DFT-r2SCAN gives Li₅AuO₄ (space group C2/m, #12) a ν_NQR(⁷Li) of 0.216 MHz and a lithium-7 quadrupolar coupling of 0.431 MHz.